First-principles data

cubic TaRuFeIn in F-43m, #216, constrained to the TaRuFeAl lattice; DFT-r2SCAN; Poisson's ratio (Voigt–Reuss–Hill average) 0.301; aggregate compressional wave velocity V_P 6.342 km s⁻¹; speed of sound (shear waves, polycrystal) 3.382 km s⁻¹; θ_D^el 470.6 K
ZrIrP in F-43m; DFT-PBEsol; Poisson's ratio (Voigt–Reuss–Hill average) 0.349; aggregate compressional wave velocity V_P 5.232 km s⁻¹; speed of sound (shear waves, polycrystal) 2.519 km s⁻¹; θ_D^el 322.9 K